DFT results

Hf3Co4Ge2Si2 (Immm); r²SCAN; D_calc: 10.47 g/cm^3; mean distance to the closest neighbouring atom: 2.434 Å; lattice parameter a: 3.742 Å; lattice constant b: 6.481 Å; cell length c: 12.71 Å; average distance between Hf and its 6 nearest neighbours: 2.729 Å
monoclinic titanium vanadium carbide (Ti₂V₂C₃) (C2/m, #12); r²SCAN; D_calc: 5.14 g/cm^3; energy above the convex hull of competing phases: -6 meV per atom; E_coh: 6.75 eV atom⁻¹; density of states at the Fermi level: 0.38 per eV per atom
tetragonal lithium copper telluride (LiCuTe) (P4/nmm, #129); r²SCAN; D_calc: 5.34 g/cm^3; energy above the convex hull of competing phases: 108 meV per atom; E_coh: 3.11 eV atom⁻¹
tetragonal intermetallic Co₈Ir (I4/mmm, #139); r²SCAN; D_calc: 10.77 g/cm^3; E_coh: 4.98 eV atom⁻¹; density of states at the Fermi level: 0.71 per eV per atom